Calculated properties

Sr2TcH6 in Fm-3m, no. 225 was studied in r2SCAN, where its per-atom electron population of the occupied Tc(4d) states equals 6.4 and its per-atom electron population of the occupied H(1s) states equals 1.4.
The point defect Sn(Si) in Hf2Si2N2O5 glass (average over sites) was studied in HSE06 (remark: this method missed its lab check in oxides; a learned potential made the glass), where its E_vert(-1→0) referenced to the valence band maximum equals 1.34 eV, its vertical charge transition level below the CBM, charge -1 to 0 equals 3.05 eV, its E_vert(-2→-1) referenced to the valence band maximum equals 0.96 eV and its vertical charge transition level below the CBM, charge -2 to -1 equals 3.38 eV.